ZnS (space group P3m1); r2SCAN; unit-cell volume: 939.2 Å³; number of formula units Z: 24
MgCuAl (space group I4mm); HSE12s; unit-cell volume (Z = 2): 96.52 Å³
Na7Sr8Mn8AgH48 (space group Cm); r2SCAN; unit-cell volume: 1616 Å³; number of atoms in the cell: 144; volume per atom: 11.22 Å³
Zr4CBi4 (space group I4/mmm); MACE-MPA-0 (machine-learned potential); unit-cell volume: 584.3 Å³; number of formula units Z: 2
SiGe (space group R-3m); PBEsol; unit-cell volume (hexagonal axes, 12 atoms): 255.9 Å³; volume per atom: 21.32 Å³
BP (space group R-3m); MACE-MPA-0 (machine-learned potential); unit-cell volume (hexagonal axes): 138.4 Å³; number of atoms in the cell: 12; volume per atom: 11.54 Å³
tetragonal Pt2Si; MACE-MPA-0 (machine-learned potential) (remark: doubtful); unit-cell volume (Z = 2): 93.68 Å³
KAgCdSeS (space group P-1); SOGGA; unit-cell volume: 261.6 Å³; number of formula units Z: 2
Sc3HfN (space group P3m1); r2SCAN; unit-cell volume (5 atoms): 96.40 Å³
CrSn3P4 (space group C2/m); r2SCAN+rVV10; unit-cell volume (Z = 2): 353.8 Å³
Sc2O (space group P4/nmm); PBEsol; unit-cell volume (Z = 2): 88.99 Å³
antifluorite Mg2Ge (space group Fm-3m); r2SCAN; unit-cell volume (Z = 4): 256.6 Å³; volume per atom: 21.39 Å³
MgCd2Se3 (space group P-3m1); r2SCAN; unit-cell volume (Z = 1): 133.2 Å³
LuOCl (space group P4/nmm); RPBE; unit-cell volume: 121.9 Å³; number of formula units Z: 2
Hg7S6Se (space group Imm2); LDA; unit-cell volume (Z = 2): 706.5 Å³
In2PAs (space group Cm); PBE; unit-cell volume: 447.7 Å³; number of formula units Z: 4
ScSbO4 (space group P21/c); r2SCAN; unit-cell volume (Z = 2): 142.4 Å³
Gd4Th3O12 (space group P-1); r2SCAN; unit-cell volume (19 atoms): 295.1 Å³
D023 ZrAl3; PBE; unit-cell volume: 279.5 Å³; number of atoms in the cell: 16
Li2SOH2 (space group Pm); HSE06; unit-cell volume: 70.92 Å³; number of atoms in the cell: 6
Ti (space group P6/mmm); HISS; unit-cell volume (3 atoms): 50.49 Å³
Ag4O (space group P-43m); r2SCAN; unit-cell volume (5 atoms): 85.40 Å³
chalcopyrite AgInSe2 (space group I-42d); HSE06; unit-cell volume: 452.1 Å³; number of formula units Z: 4; volume per atom: 28.26 Å³
SiSe2 (space group P-3m1); HSE06+D3(BJ); unit-cell volume (Z = 1): 60.23 Å³